Computed values

lanthanum titanium trioxide (P6₃/mmc) was studied in DFT (PBEsol), where its unit cell volume (10 atoms) equals 139.6 Å³.

Within r2SCAN meta-GGA, Sn₃Co₂ (C2/c) is found to have a unit cell volume of 379.6 Å³ and a number of atoms in the cell of 20.